Computed values

monoclinic Cs2NbBr4F2 (space group #12) / r2SCAN+rVV10 / Néel temperature: 6.9 K / molecular-field ordering temperature: 12 K / Weiss temperature: -12 K / magnon bandwidth: 6.2 meV / maximum spin wave speed c_max: 5.1 km/s / spin-wave velocity along the slowest direction: 0.76 km/s
monoclinic Tl2TcBr4Cl2 (space group #12) / r2SCAN+rVV10 / Néel temperature: 23 K / molecular-field ordering temperature: 37 K / Weiss temperature: -81 K / magnon bandwidth: 10 meV / maximum spin wave speed c_max: 7.4 km/s / spin-wave velocity along the slowest direction: 1.8 km/s
V2PdPt (space group Cmmm) / r2SCAN meta-GGA (remark: The state that began with all its spins parallel has lost its moments, and lies 57 meV per spin above this order in r2SCAN, which is far less than parallel spins do in the model. So its spins don't follow the model, and none of these values can be relied on) / Néel temperature: 319 K / molecular-field ordering temperature: 499 K / Weiss temperature: -1280 K / magnon bandwidth: 246 meV / maximum spin wave speed c_max: 82 km/s
tetragonal Hf3MnFe2 (space group #123) / r2SCAN meta-GGA / Néel temperature: 723 K / molecular-field ordering temperature: 1160 K / spin-wave velocity along the slowest direction: 18 km/s
LaVO3 (space group Imma) / r2SCAN meta-GGA / Néel temperature: 238 K / molecular-field ordering temperature: 342 K / magnon bandwidth: 166 meV / maximum spin wave speed c_max: 21 km/s / spin-wave velocity along the slowest direction: 16 km/s [experiment: LaVO3 (orthorhombic perovskite, Pnma): Néel temperature = 145 K]
tetragonal La2CoO4 (space group #139) / r2SCAN meta-GGA / Néel temperature: 253 K / molecular-field ordering temperature: 556 K / Weiss temperature: -483 K / magnon bandwidth: 105 meV / maximum spin wave speed c_max: 45 km/s / spin-wave velocity along the slowest direction: 0.42 km/s [experiment: La2CoO4 (Cmce): Néel temperature = 275 K]
monoclinic SrCo(PO4)2 (space group #12) / r2SCAN+U / Néel temperature: 11 K / molecular-field ordering temperature: 31 K / Weiss temperature: -54 K
monoclinic V4GaAl3 (space group #12) / r2SCAN meta-GGA (remark: The state that began with all its spins parallel has lost its moments, and lies 55 meV per spin above this order in r2SCAN, which is far less than parallel spins do in the model. So its spins don't follow the model, and none of these values can be relied on) / Néel temperature: 1190 K / molecular-field ordering temperature: 1740 K / Weiss temperature: -1820 K / magnon bandwidth: 641 meV / maximum spin wave speed c_max: 200 km/s